Compound	Symmetry	Theory	Remark	Bulk modulus divided by modulus of rigidity	Longitudinal wave velocity [km s⁻¹]	Transverse elastic wave velocity vt [km s⁻¹]	Average sound velocity [km s⁻¹]	Characteristic Debye temperature Θ [K]	κ_min [W m⁻¹ K⁻¹]	lab value
monoclinic HfSrSiO5	C2/c	DFT-r2SCAN	-	2.16	5.87	3.14	3.51	441	1.2	-
HfZrRuIr	F-43m	DFT-r2SCAN	metallic, and in good metals electrons carry most of the heat	3.34	4.52	2.09	2.36	271	0.72	-
C12H20N14Ni	P-1	r²SCAN+rVV10	-	2.26	4.20	2.22	2.48	364	1.2	-
V4MoPt5	P4/mmm	DFT-r2SCAN	metallic, and in good metals electrons carry most of the heat	1.55	5.19	3.06	3.39	414	1.1	-
orthorhombic AgNa4Br5	Immm	r²SCAN+rVV10	-	2.04	3.42	1.86	2.08	211	0.46	-
orthorhombic PdAgO3	Cmmm	DFT-r2SCAN	metallic, and in good metals electrons carry most of the heat	3.87	5.68	2.49	2.81	368	1.1	-
hexagonal GaZnHf	P-6m2	DFT-r2SCAN	metallic, and in good metals electrons carry most of the heat	1.49	4.81	2.86	3.17	370	0.90	-
orthorhombic SnBaF4	Amm2	DFT-r2SCAN	-	2.73	3.65	1.81	2.03	227	0.57	-
rhombohedral InCu2Sr	R-3m	DFT-r2SCAN	metallic, and in good metals electrons carry most of the heat	2.20	3.77	2.01	2.24	234	0.53	-
hilgardite-type Ca2B5O9Br	-	DFT-r2SCAN	-	1.53	6.87	4.06	4.49	587	1.6	-
SrHf15O31	P1	DFT-r2SCAN	-	2.29	5.72	3.01	3.36	437	1.2	-
BaRh(PO4)2	C2/m	DFT-r2SCAN	-	1.79	5.39	3.05	3.39	424	1.1	-
trigonal In6AuSr2	P-3m1	DFT-r2SCAN	metallic, and in good metals electrons carry most of the heat	2.99	3.05	1.46	1.65	164	0.37	-
tetragonal Ir4LaB4	P4_2/n	DFT-r2SCAN	metallic, and in good metals electrons carry most of the heat	2.63	5.22	2.62	2.94	371	1.0	-
tetragonal SnCu2BaGe	P4/nmm	DFT-r2SCAN	metallic, and in good metals electrons carry most of the heat	1.77	4.10	2.32	2.58	276	0.63	-
WO3	P21/c	DFT-r2SCAN	-	0.97	3.91	2.58	2.83	355	0.90	WO3 (phase not stated): Debye temperature 380 K (1 to 55 K, calorimetric, heat capacity)